Computed values

According to PBEsol, Cd3HgS4 (R3m) has a unit cell volume (hexagonal axes) of 599.6 Å³ and a number of formula units Z of 3.
At the PBEsol level, AgCu2Al4 (Cmmm) shows a unit cell volume of 211.6 Å³, a number of atoms in the cell of 14 and a volume per atom of 15.11 Å³.
According to PBEsol, Cd2Zn2S3Se (P3m1) has a cell volume of 181.5 Å³ and a number of atoms in the cell of 8.
At the HSE06 level, TiWGe4 (F222) shows a cell volume of 369.9 Å³, a number of atoms in the cell of 24 and a volume per atom of 15.41 Å³.
According to PBEsol, YGaN2 (P4/mmm) has a unit-cell volume of 49.73 Å³ and a number of formula units Z of 1.
According to SevenNet-0+D3(BJ) (machine-learned potential), La2AlTaO7 (Cmmm) has a unit-cell volume (Z = 2) of 310.5 Å³ and a volume per atom of 14.11 Å³.
According to PBE, PbVNSb (P3m1) has a volume of the conventional unit cell (4 atoms) of 82.99 Å³.
At the PET-MAD-S 1.6 (machine-learned potential) level, chalcopyrite ZnGeP2 (I-42d) shows a cell volume V of 319.8 Å³ and a number of formula units Z of 4.
At the PBEsol level, Na2SrGeI6 (R3) shows a unit cell volume (hexagonal axes, Z = 3) of 1147 Å³ and a volume per atom of 38.24 Å³.
According to PBEsol, NaLi2AlH6 (P-3) has a conventional cell volume (Z = 2) of 194.0 Å³ and a volume per atom of 9.700 Å³.
At the r2SCAN level, PbVO3 (P4mm) shows a cell volume V (Z = 1) of 68.35 Å³ and a volume per atom of 13.67 Å³.
At the PBEsol level, Hg2GeTe4 (I-4) shows a volume of the unit cell (Z = 2) of 445.8 Å³ and a volume per atom of 31.84 Å³.
At the r2SCAN level, SrAlSbTe4 (P2_1/m) shows a volume of the unit cell (Z = 2) of 515.6 Å³.
According to r2SCAN, HfTe (I41md) has a volume of the unit cell (8 atoms) of 187.2 Å³.
According to r2SCAN, EuBiVO5 (P-1) has a cell volume V (Z = 2) of 246.9 Å³ and a volume per atom of 15.43 Å³.
At the PET-OMat-S (machine-learned potential) level, half-Heusler HfNiSi shows a cell volume of 192.0 Å³ and a number of formula units Z of 4.
According to EAM (force field), AgAl3 (Cmmm) has a unit cell volume (Z = 2) of 133.2 Å³.
According to SevenNet-0 (machine-learned potential), fluorite-type Al2Cu has a volume of the conventional unit cell of 191.9 Å³, a number of atoms in the cell of 12 and a volume per atom of 15.99 Å³.
According to r2SCAN, Ba6Ca2Ru3TaO18 (Cm) has a unit-cell volume (Z = 2) of 896.4 Å³.
According to r2SCAN, Y8CuGe5 (I-4) has a cell volume (28 atoms) of 686.6 Å³ and a volume per atom of 24.52 Å³.
According to LDA, BaGa (R-3m) has a unit cell volume (hexagonal axes, 12 atoms) of 431.2 Å³.
According to HSE06, zinc-blende aluminum monophosphide (F-43m) has a volume of the unit cell (8 atoms) of 164.5 Å³ and a volume per atom of 20.56 Å³.
According to HSE06+D3, WMoTe4 (P-6m2) has a volume of the unit cell of 153.1 Å³ and a number of formula units Z of 1.
According to r2SCAN+rVV10, Zr2Br3Cl (P2_1/m) has a volume of the unit cell (12 atoms) of 301.2 Å³.